Computed values

Within r2SCAN+D4, the C3N3Cl3 (010) surface in C2/c, No. 15 is found to have a surface energy per unit area of 0.15 J m⁻².

Within r2SCAN-L, a neutral Ir-on-In antisite in ZrIr2In in P4/mmm (32-atom cell) is found to have an electronic density of states near the Fermi level (within about 0.4 eV) of 0.365 states/eV per atom.

Ga3Sr4Si in Pmm2, No. 25 was studied in DFT (r2SCAN), where its formation energy per atom equals -0.50 eV/atom.

Within DFT (r2SCAN), Cu4YCa in Immm, No. 71 is found to have an elastic tensor component C11 of 120 GPa, an elastic tensor component C12 of 80.5 GPa, an elastic tensor component C13 of 53.8 GPa, an elastic tensor component C22 of 121 GPa, an elastic tensor component C23 of 50.4 GPa and an elastic tensor component C33 of 77.0 GPa.

Within PBEsol+DMFT, Mo2W2Si7Ge in I4mm, No. 107 is found to have a largest lasting magnetic moment of any d shell in the paramagnetic regime of 0.072 μ_B, a largest instantaneous d-shell moment m_inst of 1.669 μ_B and a quasiparticle mass enhancement 1/Z of 1.031.

W2AgYO8 in C2/m, No. 12 was studied in DFT (r2SCAN), where its elastic tensor component C46 equals 6.5 GPa.

Within r2SCAN+U, Rb2PuF5 in Pnma is found to have a minimum plutonium–fluorine bond distance d_min of 2.29 angstrom and a minimum rubidium–fluorine bond distance d_min of 2.80 angstrom.

Within DFT (r2SCAN), Zn3Ni12Hf in P4/mmm, No. 123 is found to have a B0 of 194 GPa.

Within DFT (r2SCAN), La6RuRh in R-3 is found to have a formation energy per atom of -0.32 eV/atom.

Within DFT (r2SCAN), Y4SiSe2S in P2/m, No. 10 is found to have a B0 of 80 GPa.

Ba2Pd12P7 in P-3 was studied in DFT (r2SCAN), where its N(EF) equals 0.59 per eV per atom.

GaInTi4N2 in P-6m2, No. 187 was studied in DFT (r2SCAN), where its N(EF) equals 0.45 per eV per atom.